First-principles data

DFT-r2SCAN run on Sr₃Ge₂O₇ (space group I4/mmm) finished: band center of the strongest IR absorption = 272 cm⁻¹, band strength A of the most intense IR absorption = 4127 km/mol, total integrated IR intensity = 9625 km/mol, wavenumber of the highest-lying longitudinal polar phonon = 715 cm⁻¹